Calculated properties

Crystal & Space group & System & Method & Remark & Result \\
\hline
barium tetragermanate-type BaO₉Si₄ & P321 & N(O), site 6g at 0.11 0.79 0.33 & r2SCAN with HSE06 band edges & further charges may be stable & emission linewidth at 300 K for electron capture by the 0 charge state 0.88 eV \\
Na3Sn2ClF6 & R-3c & F vacancy & r2SCAN with HSE06 band edges & - & FWHM at 300 K of the luminescence from hole capture by a centre of charge 0 0.63 eV \\
Zn2Te3O8 & C2/c & Li on Zn's site & r2SCAN with HSE06 band edges & further charges may be stable & emission linewidth at 300 K for electron capture by the 0 charge state 0.62 eV \\
Sr2SnO4 & Cmce & O vacancy, site 8f at 0 0.16 0.05 & r2SCAN with HSE06 band edges & further charges may be stable & FWHM at 300 K of the luminescence from hole capture by a centre of charge 0 0.69 eV \\